## Ti3SeO5 in P31m
HSE06+D3 results
unit-cell volume (Z = 1): 135.2 Å³
volume per atom: 15.02 Å³

## ScSbCl6 in R3
r2SCAN+rVV10 results
unit cell volume (hexagonal axes): 657.6 Å³
number of formula units Z: 3

## KHgInBr₆ in #149
r2SCAN results
cell volume: 315.5 Å³
number of atoms in the cell: 9

## Ca₂NbVO₆ in #2
r2SCAN+U results
volume of the conventional unit cell (Z = 1): 117.1 Å³
volume per atom: 11.71 Å³